First-principles data

hexagonal VB2 (10-12) grown on cubic LiGa (110) by r²SCAN+rVV10 -> interface separation energy 2.72 J/m^2, shortest nearest-neighbour distance across the interface 2.24 Å, work function difference (film minus the substrate) -0.18 eV
Zr4CN3(10-10) (P-3m1), 13.8 Å thick film by r2SCAN -> mean nearest-neighbor separation 2.259 Å, slab thickness d between the centres of the outermost atoms 12.64 Å, shortest interatomic distance 2.188 Å